Computed values

compound  symmetry  case  functional  remark  result
ordered Hf₀.₅Zr₀.₅O₂  Pc, No. 7  Y substitutional on Zr neighboring a F substitutional on O, an ordered alloy  r2SCAN  -  binding energy (positive if they attract) (F_O(+1) + Y_Zr(0) → F_O–Y_Zr(+1)) 0.28 eV; binding energy (positive if they attract) (F_O(+1) + Y_Zr(-1) → F_O–Y_Zr(0)) 0.39 eV; binding energy (positive if they attract) (F_O(-1) + Y_Zr(-1) → F_O–Y_Zr(-2)) 0.15 eV
Sr₃Al₂Si₂  Immm, No. 71  hole-type charge carriers  r2SCAN + SOC  The undoped crystal's own electrons and holes change the coefficient by 10 μV/K or more up to 10²¹ per cm³ at 300 K, up to 10²¹ at 600 K and up to 10²¹ at 900 K, and the second set's often at heavier doping and lower temperature too. Those values, of which some even have their sign reversed, hang on the overlap, and on giving electrons and holes the same relaxation time. r2SCAN can close a real gap. HSE06 gives these bands no gap  Seebeck coefficient at 600 K (doping 1e+18 per cm³) -5 μV/K; Seebeck coefficient at 600 K (doping 1e+19 per cm³) -5 μV/K; Seebeck coefficient at 600 K (doping 1e+20 per cm³) -5 μV/K; Seebeck coefficient at 600 K (doping 1e+21 per cm³) -9 μV/K
Cs3Li2I5  Imm2  -  r2SCAN+rVV10  -  electrons per atom (filled shells, Cs 5p) 6.0; band centre from the valence band top (filled shells, Cs 5p) -7.53 eV; electrons per atom (filled shells, I 5p) 5.7; band centre from the valence band top (filled shells, I 5p) -1.06 eV
amorphous Sc0.7La0.3O1.5 on 4H-SiC  -  -  dielectric-dependent PBE0  a learned potential made the glass  computed insulator gap 5.739 eV